Calculated properties

When rock salt AsSn is calculated with r2SCAN, the scattering efficiency of the strongest Raman line is 0 ×10⁻⁹ per cm per sr and the total Raman scattering efficiency S is 0 ×10⁻⁹ per cm per sr. We ran OFR2 on InCu3O2 [R-3m] and found that its density of electronic states g(E) within roughly 0.2 eV on either side of the Fermi level is 0.075 states/eV per atom. We ran r²SCAN+rVV10 on Ba3Al2Se6 [C2/c] and found that its modulus of elasticity in shear is 17.7 GPa, its modulus of elasticity in tension is 45.3 GPa, its Poisson coefficient is 0.28, its density is 4.72 g cm⁻³, its bulk modulus −V(∂P/∂V) is 33.4 GPa and its universal anisotropy index (5G_V/G_R + K_V/K_R − 6) is 0.57. When the CoSn2(101) [I4/mcm]/BaCu2S2(001) [Pnma] contact is calculated with r²SCAN+rVV10 with HSE06 band edges (remark: this method failed a lab check: a barrier's change between two metals on one substrate), the n-type Schottky barrier is 1.25 eV and the p-type Schottky barrier is 0.78 eV. We ran optB88-vdW on NbPtSTe3 [P3m1, trigonal] and found that its density of electronic states g(E) within roughly 0.2 eV on either side of the Fermi level is 0.755 states/eV per atom. We ran r2SCAN on CaCu4P2 [Cmmm, orthorhombic] and found that its V/N is 14.3 Å³ per atom. We ran HSE06 on Br_Se in PtSeSn [Pca21, orthorhombic] (remark: further charges may be stable) and found that its (+1/0) level relative to the valence band maximum is 0.64 eV and its (+1/0) level's depth below the conduction band minimum is 0.00 eV. We ran r2SCAN on AgGa2Ir2MnTi2 [P-4m2, tetragonal] and found that its plasma frequency ω_p is 2.25 eV, its Fermi velocity v_F (rms) is 2.42 ×10⁵ m/s, its ρ_0 × λ is 25.4 ×10⁻¹⁶ Ω m², its lowest free-carrier plasma energy is 1.65 eV, its highest plasma frequency ω_p in any direction is 2.50 eV and its best-axis ρλ is 21.0 ×10⁻¹⁶ Ω m². When MnN4SrTa2 [Cmcm, orthorhombic] is calculated with r2SCAN, the average Bader volume per Sr atom is 14.6 Å3, the average Bader volume per Mn atom is 8.9 Å3, the average Bader volume per Ta atom is 11.2 Å3 and the average Bader volume per N atom is 12.3 Å3. When Am2O6ScTa [P21/c, monoclinic] is calculated with r2SCAN, the unsigned quadrupole coupling constant (QCC) of Ta is 325 MHz and the max. NQR freq. (Ta) is 66.6 MHz. When Ge4La3Zn2 [C2/m, monoclinic] is calculated with r2SCAN, the mean interband ε″ (800–2500 nm) is 27. We ran HSE06 on V_B in B2BaSe4 [Cccm, orthorhombic] and found that its (−1/−2) level relative to the valence band maximum is 1.84 eV, its (−1/−2) level's depth below the conduction band minimum is 0.70 eV, its (−2/−3) level relative to the valence band maximum is 2.10 eV and its (−2/−3) level's depth below the conduction band minimum is 0.44 eV. When Ru-99 Mossbauer data on RuSnY2 [P4/mmm, tetragonal] is calculated with r2SCAN, the Ru Mössbauer shift δ (w.r.t. Ru metal) is -0.04 mm/s, the quadrupole coupling eQV_zz at the Ru site is 0.74 mm/s, the main component V_zz of the EFG tensor at Ru is 9.52 ×10²¹ V/m² and the Ru-site field-gradient asymmetry parameter is 0.00. We ran PBEsol+D3 on BGaP2 [R3m, rhombohedral] (-1.5% strain applied along the [1-100] axis) (remark: doubtful: the gap is so narrow that the bands may be crossed or inverted) and found that its computed electronic band gap is 0.14 eV. We ran r²SCAN+rVV10 on AlCa3Sb3 [Pnma, orthorhombic] and found that its vibrational Helmholtz energy A_vib at 50 K is 27 meV per atom, its vibrational Helmholtz energy A_vib at 100 K is 22 meV per atom, its vibrational Helmholtz energy A_vib at 200 K is 0.0 meV per atom, its vibrational Helmholtz energy A_vib at 298 K is -34 meV per atom, its vibrational Helmholtz energy A_vib at 600 K is -179 meV per atom and its vibrational Helmholtz energy A_vib at 1000 K is -432 meV per atom. We ran r²SCAN+rVV10 on ordered HgTe0.8S0.2 [R3m, rhombohedral] and found that its ε_2 at 0.5 eV excluding the intraband (Drude) term is 3.7, its ε_2 at 0.75 eV excluding the intraband (Drude) term is 4.4, its ε_2 at 1 eV excluding the intraband (Drude) term is 4.7, its ε_2 at 1.25 eV excluding the intraband (Drude) term is 4.6, its ε_2 at 1.5 eV excluding the intraband (Drude) term is 5.6 and its ε_2 at 2 eV excluding the intraband (Drude) term is 11. When the (110) surface of Heusler MgNi2In [Fm-3m] (ending in MgNi2In over MgNi2In) is calculated with r2SCAN, the change in distance of the outermost Mg atoms from the slab midplane on relaxation is 0.14 angstrom, the change in distance of the outermost Ni atoms from the slab midplane on relaxation is -0.22 angstrom and the change in distance of the outermost In atoms from the slab midplane on relaxation is 0.21 angstrom. We ran PBEsol on BiSe4Tl3 [I4/mmm, tetragonal] and found that its minimum optical phonon frequency ω_min at the Γ point (imaginary modes negative) is 30.73 1/cm. We ran r2SCAN on the (111) facet of B2Ru2Th [Fddd, orthorhombic] and found that its surface energy is 1.93 J/m². When CuGaInO4 [R3m, rhombohedral] is calculated with r²SCAN+U, the total magnetic moment per atom is 0.14 μB per atom. We ran r²SCAN+U on FeCr4F12 [Immm] (remark: has imaginary modes) and found that its largest imaginary phonon frequency is -190 1/cm. We ran r2SCAN on SmIr2Ge2 [P4/nmm] and found that its Sm 5d contribution to N(E_F) in states per eV per Sm atom is 0.64, its Ir 5d contribution to N(E_F) in states per eV per Ir atom is 0.42, its Ge 4s contribution to N(E_F) in states per eV per Ge atom is 0.039 and its Ge 4p contribution to N(E_F) in states per eV per Ge atom is 0.32. When CsCaCrCl6 [P312] is calculated with r²SCAN+U+rVV10, the main component V_zz of the EFG tensor at Cs is -6.84 ×10²¹ V/m², the Cs-site field-gradient asymmetry parameter is 0.00, the unsigned quadrupole coupling constant (QCC) of Cs is 0.567 MHz, the max. NQR freq. (Cs) is 0.122 MHz, the main component V_zz of the EFG tensor at Ca is 1.42 ×10²¹ V/m² and the Ca-site field-gradient asymmetry parameter is 0.00. When ZrTi2O6 [Cm] is calculated with r2SCAN, the single-axis rms displacement u_rms (Zr, 0 K) is 0.038 angstrom, the single-axis rms displacement u_rms (Ti, 0 K) is 0.038 angstrom and the single-axis rms displacement u_rms (O, 0 K) is 0.057 angstrom.